Computed values

Ca2Zn3Ga5 (space group Ibam) by r²SCAN => plasma frequency 4.91 eV, rms Fermi velocity 7.76 ×10⁵ m/s, resistivity times mean free path 17.0 ×10⁻¹⁶ Ω m², lowest plasma frequency 4.51 eV, highest plasma frequency 5.29 eV, resistivity times mean free path along best axis 15.9 ×10⁻¹⁶ Ω m²